Computed values

We ran r2SCAN+rVV10 on FePt (001) with a Mg (0001) overlayer, coincidence cell 4 and found that its interfacial work of separation is 3.62 J/m^2, its smallest cross-interface atomic separation is 2.59 angstrom and its work function of Mg minus that of FePt is -1.35 eV.
When rhombohedral BaTiO3 (11-20) with a Hg2GeSe4 (001) overlayer is calculated with r2SCAN+rVV10, the interfacial work of separation is 0.47 J/m^2, the smallest cross-interface atomic separation is 2.28 angstrom and the interface dipole Δ is 0.25 eV.
When BaO2 (001) with a TiN (100) overlayer is calculated with r2SCAN+rVV10 (remark: this method failed a lab check: work of separation), the interfacial work of separation is 1.21 J/m^2.
We ran r2SCAN+rVV10 on P63mc ZnO(0001)B on P63/mmc MoS2(0001), fit 2 and found that its interfacial work of separation is 0.667 J/m^2, its smallest cross-interface atomic separation is 2.26 angstrom and its interface dipole Δ is 0.299 eV.
When Fm-3m PbF2(111) on Fm-3m SrF2(111) is calculated with r2SCAN+rVV10, the interfacial work of separation is 0.913 J/m^2, the smallest cross-interface atomic separation is 2.50 angstrom and the interface dipole Δ is 0.718 eV.
When NdOCl (001) with a LaOCl (001) overlayer is calculated with r2SCAN+rVV10, the interfacial work of separation is 0.748 J/m^2, the smallest cross-interface atomic separation is 3.15 angstrom and the interface dipole Δ is -0.203 eV.
We ran r2SCAN+rVV10 on Mo2B (001) with a Fe (100) overlayer and found that its interfacial work of separation is 5.22 J/m^2, its smallest cross-interface atomic separation is 2.42 angstrom and its work function of Fe minus that of Mo2B is -1.02 eV.
When YCu5 (10-10) with a Sn (110) overlayer, coincidence cell 2 is calculated with r2SCAN+rVV10, the interfacial work of separation is 2.18 J/m^2, the smallest cross-interface atomic separation is 2.44 angstrom and the work function of Sn minus that of YCu5 is 1.15 eV.
When SrTiN2 (001) with a Ca2GeO4 (010) overlayer is calculated with r2SCAN+rVV10, the interfacial work of separation is 0.89 J/m^2, the smallest cross-interface atomic separation is 2.22 angstrom and the interface dipole Δ is -0.29 eV.
When Ag2ZnSnS4 (103) with a hexagonal CdS (10-10) overlayer is calculated with r2SCAN+rVV10, the interfacial work of separation is 0.584 J/m^2, the smallest cross-interface atomic separation is 2.32 angstrom and the interface dipole Δ is -0.0740 eV.
We ran r2SCAN+rVV10 on rhombohedral InSe (0001) with a tetragonal HfO2 (100) overlayer, coincidence cell 2 and found that its interfacial work of separation is 0.503 J/m^2, its smallest cross-interface atomic separation is 3.00 angstrom and its interface dipole Δ is 0.321 eV.
We ran r2SCAN+rVV10 on Cu (111) with a LaMg (100) overlayer, coincidence cell 2 and found that its interfacial work of separation is 2.38 J/m^2, its smallest cross-interface atomic separation is 2.70 angstrom and its work function of LaMg minus that of Cu is -2.36 eV.
We ran r2SCAN+rVV10 on Fm-3m Pt(111) on Fm-3m Al(111), fit 2 and found that its interfacial work of separation is 4.74 J/m^2, its smallest cross-interface atomic separation is 2.36 angstrom and its work function of Pt minus that of Al is 1.70 eV.
We ran r2SCAN+rVV10 on SrCu2O2 (100) with a NaScO2 (0001) overlayer and found that its interfacial work of separation is 1.14 J/m^2, its smallest cross-interface atomic separation is 1.89 angstrom and its interface dipole Δ is -3.80 eV.
We ran r2SCAN+rVV10 on BaSnO3 (110) with a cubic CdS (110) overlayer and found that its interfacial work of separation is 1.32 J/m^2, its smallest cross-interface atomic separation is 2.48 angstrom and its interface dipole Δ is 0.39 eV.
When VP (10-10) with a Ru (10-10) overlayer is calculated with r2SCAN+rVV10, the interfacial work of separation is 4.39 J/m^2, the smallest cross-interface atomic separation is 2.21 angstrom and the work function of Ru minus that of VP is -0.09 eV.
When OsAl2 (110) with a SnSe (100) (Pnma) overlayer is calculated with r2SCAN+rVV10, the interfacial work of separation is 1.44 J/m^2, the smallest cross-interface atomic separation is 2.47 angstrom and the interface dipole Δ is -0.63 eV.
We ran r2SCAN+rVV10 on La2Sn2O7 (100) with a SrRuO3 (101) overlayer (remark: this method failed a lab check: work of separation) and found that its interfacial work of separation is 1.86 J/m^2.
When Cu2CdGeTe4 (001) with a Pd2B (010) overlayer is calculated with r2SCAN+rVV10 (remark: this method failed a lab check: work of separation), the interfacial work of separation is 1.30 J/m^2.
When CaO (100) with a HoRh (100) overlayer is calculated with r2SCAN+rVV10 (remark: this method failed a lab check: work of separation), the interfacial work of separation is 2.28 J/m^2.
When ZnSiN2 (120) with a Pt2B (0001) overlayer is calculated with r2SCAN+rVV10 (remark: this method failed a lab check: work of separation), the interfacial work of separation is 3.02 J/m^2.
When the HfO2 (001) (baddeleyite structure)–Pb (001) interface is calculated with r2SCAN+rVV10 (remark: this method failed a lab check: a work of adhesion's change between two substrates), the interfacial work of separation is 0.460 J/m^2, the min(W_sep, 2γ_metal) is 0.455 J/m^2 and the equilibrium contact angle is 91.4 deg.
When Li3Sb (100) with a WN (10-10) overlayer is calculated with r2SCAN+rVV10 (remark: this method failed a lab check: work of separation), the interfacial work of separation is 0.881 J/m^2.
When Mg3BN3 (10-10) with a Li3N (10-10) overlayer is calculated with r2SCAN+rVV10, the interfacial work of separation is 1.16 J/m^2, the smallest cross-interface atomic separation is 1.96 angstrom and the interface dipole Δ is -0.291 eV.